Simulation summary

Cu4GaGe3La2 (space group P-4m2, tetragonal) / r2SCAN / DOS at EF: 0.37 per eV per atom
Ru5Si3 (space group P63/mcm, hexagonal) / r2SCAN / DOS at EF: 0.54 per eV per atom
Cu3Pd2Pt2 (space group C2/m, monoclinic) / r2SCAN / DOS at EF: 0.82 per eV per atom
Pt5B2 (space group C2/c) / r2SCAN / DOS at EF: 0.37 per eV per atom
Cd2Th (space group P6/mmm, hexagonal) / r2SCAN / DOS at EF: 0.74 per eV per atom
Cu2Pt5Rh2 (space group C2/m, monoclinic) / r2SCAN / DOS at EF: 1.17 per eV per atom
La2Au3Sn (space group Pmm2) / r2SCAN / DOS at EF: 0.55 per eV per atom
Co12CrV3 (space group P4/mmm, tetragonal) / r2SCAN / DOS at EF: 0.70 per eV per atom
AsPd5Zn2 (space group Pbam, orthorhombic) / r2SCAN / DOS at EF: 0.34 per eV per atom
BiInNi6 (space group P4/mmm, tetragonal) / r2SCAN / DOS at EF: 0.56 per eV per atom
Mg5Pd (space group Pmma, orthorhombic) / r2SCAN / DOS at EF: 0.37 per eV per atom
stibiopalladinite (Pd5Sb2) / r2SCAN / DOS at EF: 0.32 per eV per atom
Nb5Ta2W5 (space group C2/m, monoclinic) / r2SCAN / DOS at EF: 0.81 per eV per atom
Nb3Si4Y2 (space group P41212, tetragonal) / r2SCAN / DOS at EF: 0.37 per eV per atom
BiP2Y3 (space group P-3m1, trigonal) / r2SCAN+rVV10 / DOS at EF: 0.25 per eV per atom
BiSb2SeY4 (space group P2/m, monoclinic) / r2SCAN+rVV10 / DOS at EF: 0.24 per eV per atom
BaRhPt2In4 (space group R-3m) / r2SCAN / DOS at EF: 0.48 per eV per atom
cubic scandium dodecaboride / r2SCAN / DOS at EF: 0.078 per eV per atom
CoMnPt6 (space group P4/mmm, tetragonal) / r2SCAN / DOS at EF: 0.85 per eV per atom
AlB2-type ytterbium diboride / r2SCAN / DOS at EF: 1.57 per eV per atom
S2Sc5Se5 (space group C2/m, monoclinic) / r2SCAN / DOS at EF: 0.20 per eV per atom
Ca2Au3Ga4Al (space group P-4m2) / r2SCAN / DOS at EF: 0.39 per eV per atom
La3ZnN (space group Pnma) / r2SCAN+rVV10 / DOS at EF: 0.39 per eV per atom
Ac3I2O10 (space group I4/mmm, tetragonal) / r2SCAN / DOS at EF: 0.12 per eV per atom